DFT results

compound  space group  system  theory  remark  result
Sc<sub>4</sub>AgIn  C2/m  -  r²SCAN  -  field gradient Vzz (Ag) -7.23 ×10²¹ V/m²; field gradient's asymmetry (Ag) 0.62; field gradient Vzz (In) 6.65 ×10²¹ V/m²; field gradient's asymmetry (In) 0.30; quadrupole coupling size (In) 124 MHz; highest NQR line (In) 20.5 MHz
Ag<sub>3</sub>Ga<sub>4</sub>  P-1  -  r²SCAN  -  interband ε2 (0.5 eV) 95; interband ε2 (0.75 eV) 84; interband ε2 (1 eV) 67; interband ε2 (1.25 eV) 52; interband ε2 (1.5 eV) 35; interband ε2 (2 eV) 25
thortveitite-type Lu<sub>2</sub>Si<sub>2</sub>O<sub>7</sub>  -  Mg<sub>Lu</sub> center  r²SCAN with HSE06 band edges  further charges may be stable  zero phonon line (electron capture at charge 0) 4.94 eV; relaxation energy (electron capture at charge 0) 1.40 eV; mean phonon energy (electron capture at charge 0) 71 meV; lower bound on the Huang Rhys factor (electron capture at charge 0) 19.8; classical barrier to nonradiative capture (electron capture at charge 0) 2.23 eV; emission peak if radiative (electron capture at charge 0) 3.54 eV
Ru4Ga3Ge4  P-4c2  -  r²SCAN  -  formation energy -0.30 eV per atom
Cu<sub>2</sub>Ga<sub>2</sub>GeO<sub>6</sub>  C2/m  pressure: 9 GPa  GGA-PBEsol  -  lowest optical phonon at the zone centre (negative if imaginary) 79.89 cm⁻¹
Li<sub>2</sub>B<sub>2</sub>S<sub>7</sub>  C2/c  -  r²SCAN  -  nearest neighbours (B–S) 1.90 Å; nearest neighbours (Li–S) 2.63 Å
Ca8Pd2In  C2/m  -  r²SCAN  -  formation energy -0.38 eV per atom
MgGa<sub>2</sub>SiAs<sub>4</sub>  I-42m  V<sub>Si</sub> center  r²SCAN with HSE06 band edges  further charges may be stable  emission width at 300 K (electron capture at charge +2) 0.33 eV